Simulation summary

r2SCAN predicts that HfMg4Y5 (P4/mmm) (remark: metallic, and in good metals electrons carry most of the heat) has a Pugh ratio (K/G) of 1.75, a v_l of 4.38 km s⁻¹, a transverse speed of sound of 2.49 km s⁻¹, a v_m of 2.77 km s⁻¹, a θ_Debye of 273 K and a minimum lattice contribution to the thermal conductivity of 0.57 W/mK.

r2SCAN gives CHf4NZn2 (P-3m1) a calculated E_g (with SOC) of 0.00 eV.

r2SCAN+rVV10 predicts that Rb3YU2Te6 (C2/m) has a magnetic moment at the U site of 2.83 μB.

HSE06 gives Bi3InO6 (R-3) a calculated minimum vertical gap between the valence and conduction bands of 3.42 eV.

r2SCAN predicts that amorphous HfO2 with an Ir3Ti metal gate (remark: a learned potential made the glass; this method failed a lab check: effective work function on HfO₂) has an effective gate work function φ_m,eff of 4.42 eV.

r2SCAN predicts that Sc3Ni4Sn4 (Immm) has a Sc 3d partial density of states at the Fermi level per eV per Sc atom of 0.77, a Ni 3d partial density of states at the Fermi level per eV per Ni atom of 0.59, a Sn 5s partial density of states at the Fermi level per eV per Sn atom of 0.021 and a Sn 5p partial density of states at the Fermi level per eV per Sn atom of 0.26.

r2SCAN predicts that MgPdPt2O6 (Cmmm) has a formation energy per atom of -1.1 eV per atom.

r2SCAN gives Ca2Au3In4Ge2 (Cmmm) a calculated E_g (with SOC) of 0.00 eV.

r2SCAN+D3(BJ) gives SnPtS2Se2 (P-3m1) (+2% biaxial strain in the (0001) plane, other dimensions held) a lowest Γ-point phonon frequency excluding acoustic modes (imaginary reported as negative) of 23.26 cm^-1.

r2SCAN gives Fe2Co3Si (Cmmm) an elastic stiffness C11 of 393 GPa, an elastic stiffness C12 of 90.9 GPa, an elastic stiffness C13 of 149 GPa, an elastic stiffness C22 of 391 GPa, an elastic stiffness C23 of 154 GPa and an elastic stiffness C33 of 306 GPa.

r2SCAN+rVV10 predicts that I2PdSe (P-1) has a formation energy relative to the convex hull of 16 meV/atom, a cohesive energy (E_coh) of 2.73 eV per atom, a calculated density of 6.05 g cm⁻³ and a formation energy with SOC of -0.207 eV per atom.

r2SCAN + SOC predicts that n-type carriers in CaF6Se (R-3) has a Seebeck coefficient (1e+18 cm⁻³ doping, 900 K) of -824 μV K⁻¹, a Seebeck coefficient (1e+19 cm⁻³ doping, 900 K) of -626 μV K⁻¹, a Seebeck coefficient (1e+20 cm⁻³ doping, 900 K) of -427 μV K⁻¹ and a Seebeck coefficient (1e+21 cm⁻³ doping, 900 K) of -228 μV K⁻¹.

r2SCAN predicts that Au7Ca2Ge (P-4m2) has a reflectivity (450 nm) of 43 %, a reflectivity (550 nm) of 53 %, a reflectivity (633 nm) of 66 % and a reflectivity (650 nm) of 67 %.

r2SCAN+U gives Li4CrOsO6 (C2) a hole eff. mass (a direction) of 6.0 m_e, an effective mass of holes in the b direction of 9.2 m_e and an out-of-plane hole effective mass (⊥ ab) of 22 m_e.

r2SCAN predicts that ThFe4P12 (Im-3) has an electron occupation of the 3p subshell per phosphorus atom of 3.4 and a P 3p-band center vs. VBM (occupied states) of -4.38 eV.

r2SCAN predicts that AlNbPtTi (Pmmm) has a Pt–Al nearest-neighbor distance of 2.76 angstrom and a Ti–Nb nearest-neighbor distance of 2.76 angstrom.